Computed values

We ran r2SCAN on tetragonal GaZn₃Ag₄Ba₂ [P4̄m2] and found that its ε″ (interband, 3 eV) is 4.2 and its ε″ (interband, 5 eV) is 3.9.
When tetragonal CoMnTaTi [P4mm] is calculated with r2SCAN, the ε″ (interband, 3 eV) is 29 and the ε″ (interband, 5 eV) is 15.
We ran r²SCAN+rVV10 on monoclinic ordered TiSe₁.₅S₀.₅ [Pm] and found that its ε″ (interband, 0.5 eV) is 5.2, its ε″ (interband, 0.75 eV) is 11, its ε″ (interband, 1 eV) is 12, its ε″ (interband, 1.25 eV) is 15, its ε″ (interband, 1.5 eV) is 23 and its ε″ (interband, 2 eV) is 11.
We ran r2SCAN on Pt3Au [R-3m] and found that its ε″ (interband, 3 eV) is 11 and its ε″ (interband, 5 eV) is 4.5.